Within r2SCAN, V2Rh5Ge [Pbam] is found to have a net magnetic moment of 0.00 μB/formula unit. Within r2SCAN+rVV10, NaSrP [F-43m] is found to have a total magnetic moment per formula unit of 0.00 μB. Within r2SCAN, Y3Cu [P4/mmm] is found to have a net moment per formula unit of 0.00 μB. Within r2SCAN+rVV10, TlIrSe3 [Cmcm] is found to have a magnetic moment of 0.00 μB per formula unit.